DFT results

## CdBeSe<sub>2</sub> in Pna2<sub>1</sub>, point defect Ni<sub>Cd</sub>
r²SCAN with HSE06 band edges results
remark: further charges may be stable
number of unpaired electrons in the +1 charge state: 3
number of unpaired electrons in the 0 charge state: 2
number of unpaired electrons in the -1 charge state: 1